DFT results

Formula & Space group & Method & Remark & Electronic thermal conductivity by Wiedemann Franz at 300 K [W/(m K)] & Bulk over shear modulus & Longitudinal sound speed [km/s] & Transverse sound speed [km/s] & Mean sound speed [km/s] & Debye temperature [K] & Minimum lattice thermal conductivity [W/(m K)] \\
\hline
Al4 Cu1 Rh3 & Pmmm, no. 47 & r2SCAN & metallic, and in good metals electrons carry most of the heat & 56 & 2.78 & 6.12 & 3.02 & 3.39 & 427 & 1.2 \\
In1 Pt7 & Fm$\bar{3}$m, no. 225 & r2SCAN & metallic, and in good metals electrons carry most of the heat & 47 & 4.41 & 4.03 & 1.68 & 1.90 & 226 & 0.66 \\